crystal & symmetry & system & method & remark & result \\
\hline
HoCuPb & P63mc & holes & DFT-HSE06 & - & highest power factor normalised by the relaxation time at 300 K 0.022 ×10¹⁰ W/(m K² s); highest power factor normalised by the relaxation time at 600 K 0.11 ×10¹⁰ W/(m K² s); highest power factor normalised by the relaxation time at 900 K 0.23 ×10¹⁰ W/(m K² s) \\
C$_6$H$_{12}$O$_{14}$P$_2$Zn & P$\bar{1}$ & electrons in the conduction band & HSE06 with spin–orbit coupling & - & highest power factor normalised by the relaxation time at 300 K 8.0 ×10¹⁰ W/(m K² s); highest power factor normalised by the relaxation time at 600 K 11 ×10¹⁰ W/(m K² s); highest power factor normalised by the relaxation time at 900 K 12 ×10¹⁰ W/(m K² s) \\
BaAl2Si3O4N4 & Cmc21 & holes & r2SCAN with spin–orbit coupling & - & highest power factor normalised by the relaxation time at 300 K 9.9 ×10¹⁰ W/(m K² s); highest power factor normalised by the relaxation time at 600 K 15 ×10¹⁰ W/(m K² s); highest power factor normalised by the relaxation time at 900 K 18 ×10¹⁰ W/(m K² s) \\
SrZr(BO$_3$)$_2$ & R$\bar{3}$ & valence-band holes & HSE06 with spin–orbit coupling & - & highest power factor normalised by the relaxation time at 300 K 19 ×10¹⁰ W/(m K² s); highest power factor normalised by the relaxation time at 600 K 25 ×10¹⁰ W/(m K² s); highest power factor normalised by the relaxation time at 900 K 24 ×10¹⁰ W/(m K² s) \\
SbOF$_3$ & P$\bar{1}$ & electrons in the conduction band & r2SCAN with spin–orbit coupling & - & highest power factor normalised by the relaxation time at 300 K 3.6 ×10¹⁰ W/(m K² s); highest power factor normalised by the relaxation time at 600 K 9.7 ×10¹⁰ W/(m K² s); highest power factor normalised by the relaxation time at 900 K 17 ×10¹⁰ W/(m K² s) \\
PbC4NH5S2 & P-1 & electrons & HSE06 with spin–orbit coupling & - & highest power factor normalised by the relaxation time at 300 K 13 ×10¹⁰ W/(m K² s); highest power factor normalised by the relaxation time at 600 K 18 ×10¹⁰ W/(m K² s); highest power factor normalised by the relaxation time at 900 K 17 ×10¹⁰ W/(m K² s) \\
Nb$_2$O$_5$ & C2 & electrons in the conduction band & r2SCAN with spin–orbit coupling & - & highest power factor normalised by the relaxation time at 300 K 10 ×10¹⁰ W/(m K² s); highest power factor normalised by the relaxation time at 600 K 30 ×10¹⁰ W/(m K² s); highest power factor normalised by the relaxation time at 900 K 48 ×10¹⁰ W/(m K² s) \\
SrGaAlTe$_4$ & P4/nbm & valence-band holes & r2SCAN with spin–orbit coupling & The undoped crystal's own electrons and holes change the coefficient by 10 μV/K or more up to 10¹⁸ per cm³ at 900 K, and the second set's often at heavier doping and lower temperature too. Those values hang on the gap, and on giving electrons and holes the same relaxation time. r2SCAN usually makes a gap too narrow. HSE06 gives these bands a gap of 1.33 eV & highest power factor normalised by the relaxation time at 300 K 7.6 ×10¹⁰ W/(m K² s); highest power factor normalised by the relaxation time at 600 K 21 ×10¹⁰ W/(m K² s); highest power factor normalised by the relaxation time at 900 K 30 ×10¹⁰ W/(m K² s) \\
MgTi4(PO4)6 & R-3 & holes & r2SCAN with spin–orbit coupling & - & highest power factor normalised by the relaxation time at 300 K 7.4 ×10¹⁰ W/(m K² s); highest power factor normalised by the relaxation time at 600 K 11 ×10¹⁰ W/(m K² s); highest power factor normalised by the relaxation time at 900 K 11 ×10¹⁰ W/(m K² s) \\
YBO$_2$Se & Cmc2$_1$ & valence-band holes & HSE06 with spin–orbit coupling & - & highest power factor normalised by the relaxation time at 300 K 6.9 ×10¹⁰ W/(m K² s); highest power factor normalised by the relaxation time at 600 K 13 ×10¹⁰ W/(m K² s); highest power factor normalised by the relaxation time at 900 K 18 ×10¹⁰ W/(m K² s) \\
SrCaS$_2$ & R$\bar{3}$m & electrons in the conduction band & HSE06 with spin–orbit coupling & - & highest power factor normalised by the relaxation time at 300 K 10 ×10¹⁰ W/(m K² s); highest power factor normalised by the relaxation time at 600 K 29 ×10¹⁰ W/(m K² s); highest power factor normalised by the relaxation time at 900 K 52 ×10¹⁰ W/(m K² s) \\
Rb$_2$P$_3$ & Fmmm & electrons in the conduction band & r2SCAN with spin–orbit coupling & The undoped crystal's own electrons and holes change the coefficient by 10 μV/K or more up to 10¹⁸ per cm³ at 900 K, and the second set's often at heavier doping and lower temperature too. Those values hang on the gap, and on giving electrons and holes the same relaxation time. r2SCAN usually makes a gap too narrow. HSE06 gives these bands a gap of 1.35 eV & max. power factor/τ (Seebeck magnitude ≥ 100 μV/K, T = 300 K) 4.1 ×10¹⁰ W/(m K² s); max. power factor/τ (Seebeck magnitude ≥ 100 μV/K, T = 600 K) 13 ×10¹⁰ W/(m K² s) \\
Cd$_3$SiO$_5$ & P4/nmm & electrons in the conduction band & r2SCAN with spin–orbit coupling & - & highest power factor normalised by the relaxation time at 300 K 2.2 ×10¹⁰ W/(m K² s); highest power factor normalised by the relaxation time at 600 K 6.0 ×10¹⁰ W/(m K² s); highest power factor normalised by the relaxation time at 900 K 11 ×10¹⁰ W/(m K² s) \\
MgNb$_2$O$_6$ & C2/m & electrons in the conduction band & HSE06 with spin–orbit coupling & - & highest power factor normalised by the relaxation time at 300 K 37 ×10¹⁰ W/(m K² s); highest power factor normalised by the relaxation time at 600 K 58 ×10¹⁰ W/(m K² s); highest power factor normalised by the relaxation time at 900 K 62 ×10¹⁰ W/(m K² s) \\
SrYGa$_3$O$_7$ & Cmm2 & electrons in the conduction band & r2SCAN with spin–orbit coupling & - & highest power factor normalised by the relaxation time at 300 K 2.6 ×10¹⁰ W/(m K² s); highest power factor normalised by the relaxation time at 600 K 7.1 ×10¹⁰ W/(m K² s); highest power factor normalised by the relaxation time at 900 K 13 ×10¹⁰ W/(m K² s) \\
Ba$_2$SnOF$_6$ & Cc & electrons in the conduction band & r2SCAN with spin–orbit coupling & - & highest power factor normalised by the relaxation time at 300 K 3.4 ×10¹⁰ W/(m K² s); highest power factor normalised by the relaxation time at 600 K 9.3 ×10¹⁰ W/(m K² s); highest power factor normalised by the relaxation time at 900 K 16 ×10¹⁰ W/(m K² s) \\